FeO(OH)·H₂O (Cmc2₁) was studied in r2SCAN+U+rVV10, where its magnetic moment equals 0.00 μB per formula unit.